DFT results

- trigonal Sn$_{2}$AgCo (P$\bar{3}$m1), on the lattice of CoCuSn2: rSCAN DOS within ~0.2 eV of E$_{F}$ 0.517 states/eV per atom, mean magnitude of the group velocity on the Fermi surface 6.667 10⁵ m/s
- (001)-oriented tetragonal ScCaSb surface (I4/mmm), 16.0 Å film: DFT-PBEsol DOS within ~0.2 eV of E$_{F}$ 1.232 states/eV per atom
- cubic Si$_{4}$C$_{3}$Ge (P$\bar{4}$3m), at 3 GPa: LAK DOS within ~0.2 eV of E$_{F}$ 0.107 states/eV per atom
- orthorhombic Y$_{4}$SbTe$_{3}$ (Cmmm): DFT-r2SCAN DOS within ~0.2 eV of E$_{F}$ 0.467 states/eV per atom
- orthorhombic Ir$_{5}$Si (Cmmm), on the lattice of Co5Si: MS-B86bl DOS within ~0.2 eV of E$_{F}$ 0.509 states/eV per atom
- orthorhombic WNb$_{5}$ (Cmmm): LAK DOS within ~0.2 eV of E$_{F}$ 1.169 states/eV per atom
- trigonal In$_{3}$Pd$_{2}$ (P$\bar{3}$m1), -2.4% biaxial strain in the (0001) plane: DFT-HSE06 DOS within ~0.2 eV of E$_{F}$ 0.237 states/eV per atom
- (100)-oriented tetragonal Ir$_{2}$USi$_{2}$ surface (P4/nmm), 4.1 Å film: TASK (remark: not the ground state) DOS within ~0.2 eV of E$_{F}$ 0.483 states/eV per atom, spin polarization ratio near the Fermi energy 41.30 %, largest atomic spin magnetic moment 2.293 μB
- monoclinic AuAsSe (Cm), on the lattice of AuAsTe: TM DOS within ~0.2 eV of E$_{F}$ 0.263 states/eV per atom
- rhombohedral InHf$_{2}$N (R3m): vdW-DF2 DOS within ~0.2 eV of E$_{F}$ 0.418 states/eV per atom, mean magnitude of the group velocity on the Fermi surface 4.282 10⁵ m/s
- monoclinic Cu$_{3}$Au$_{2}$Ca$_{2}$ (C2/m), +2.4% uniaxial strain along [001], other dimensions held: DFT-r2SCAN DOS within ~0.2 eV of E$_{F}$ 0.298 states/eV per atom, elastic strain energy 3.113 meV per atom, axial stress under uniaxial loading (tensile positive) 2.442 GPa
- ZrTaAl (Imma): rMS-RPBEl DOS within ~0.2 eV of E$_{F}$ 0.889 states/eV per atom
- CdY2ScN (P4/mmm): sX-LDA DOS within ~0.2 eV of E$_{F}$ 0.537 states/eV per atom
- Y2GaAl4Si (Amm2): DFT-PBEsol DOS within ~0.2 eV of E$_{F}$ 0.231 states/eV per atom, Hill shear modulus 39.83 GPa, VRH Young's modulus 102.6 GPa, Poisson's ratio (Voigt–Reuss–Hill average) 0.289, longitudinal sound speed in the polycrystalline material 5.586 km s⁻¹, transverse wave speed c$_{T}$ in a polycrystalline solid 3.045 km s⁻¹
- trigonal ZrCl (P$\bar{3}$m1), ultrathin sheet, 1 layer: r2SCAN+D3(BJ) DOS within ~0.2 eV of E$_{F}$ 0.540 states/eV per atom
- TiMoSi2C4 (P3m1), at 4 GPa: PBEsol+SOC DOS within ~0.2 eV of E$_{F}$ 0.270 states/eV per atom
- monoclinic Sn$_{2}$Cu$_{3}$Pd$_{4}$ (C2/m), -2% biaxial strain in the (100) plane: BLYP DOS within ~0.2 eV of E$_{F}$ 0.287 states/eV per atom
- orthorhombic Sr$_{2}$Si$_{3}$ (Cmcm), +1.2% biaxial strain in the (001) plane: DFT-r2SCAN DOS within ~0.2 eV of E$_{F}$ 0.444 states/eV per atom, elastic strain energy 2.358 meV per atom, average of the two in-plane principal stresses (tension taken as positive) 1.254 GPa
- trigonal Sn$_{2}$AuAg$_{2}$ (P3m1): DFT-HSE06 DOS within ~0.2 eV of E$_{F}$ 0.334 states/eV per atom
- SrAl (I4/mmm): DFT-HSE06 DOS within ~0.2 eV of E$_{F}$ 0.578 states/eV per atom
- monoclinic BiCu$_{3}$Se$_{4}$ (C2/m): DFT-PBEsol DOS within ~0.2 eV of E$_{F}$ 0.407 states/eV per atom
- Sr2FeO2F2 (I4/mmm): optB88-vdW DOS within ~0.2 eV of E$_{F}$ 0.348 states/eV per atom, spin polarization ratio near the Fermi energy -76.79 %, largest atomic spin magnetic moment 2.905 μB
- trigonal Pt$_{3}$Hf$_{2}$Si$_{4}$ (P$\bar{3}$m1): N12 DOS within ~0.2 eV of E$_{F}$ 0.415 states/eV per atom
- tetragonal AlFeSc$_{2}$C (P4/mmm), at 6 GPa: DFT-r2SCAN DOS within ~0.2 eV of E$_{F}$ 0.471 states/eV per atom